First-principles data

[DFT-r2SCAN] trigonal F₆PbRbTl in P312: mh* (ab plane) = 4.8 m₀
[DFT-r2SCAN] tetragonal Mn₂NTi in I4/mmm: formation energy from the elements = -0.93 eV atom⁻¹
[r²SCAN+rVV10] YAlS3 in Ama2: energy above hull (E_hull) = 65 meV/atom, cohesive energy Ec = 5.26 eV atom⁻¹, density ρ = 2.78 g/cc
[r²SCAN+rVV10] triclinic C₅H₉N₃S in P1̄: second-order elastic constant C44 = 7.9 GPa, second-order elastic constant C55 = 5.7 GPa, second-order elastic constant C66 = 8.8 GPa, second-order elastic constant C14 = -4.7 GPa, second-order elastic constant C15 = 4.3 GPa, second-order elastic constant C16 = -3.4 GPa